Calculations on CsI$_8$In$_2$Rb in R$\bar{3}$, rhombohedral with r2SCAN shifted to the HSE06 gap + SOC yield an onset of direct absorption at 1 per μm of 3.22 eV, a calculated onset above band gap of 0.04 eV, an onset of direct absorption at 10 per μm of 3.61 eV, a direct absorption at 589 nm of 0.00 per μm and an efficiency of an ideal solar cell 0.5 μm thick by direct absorption of 2.7 %.

Calculations on the (110) surface of AgAlTe$_2$ (silver aluminum telluride) in I$\bar{4}$2d, tetragonal with r2SCAN+rVV10 yield a surface ionization energy of 5.6 eV.